Calculated properties

triclinic Ni(UO2)2(PO4)2·12H2O in No. 2 was studied in HSE06, where its calculated least direct gap equals 4.23 eV and its calculated band gap with spin-orbit coupling equals 4.08 eV. Cs2CaI3Br in Immm was studied in HSE06, where its calculated least direct gap equals 5.16 eV, its calculated band gap with spin-orbit coupling equals 4.83 eV and its calculated least direct gap with spin-orbit coupling equals 4.83 eV.